Computed values

When IrKRb2Cl6 in P-3m1 is calculated with r²SCAN+rVV10, the energy above hull (E_hull) is 27 meV per atom, the cohesive energy per atom is 3.50 eV atom⁻¹, the density ρ is 3.25 g/cm³ and the heat of formation with spin-orbit effects included is -1.704 eV atom⁻¹.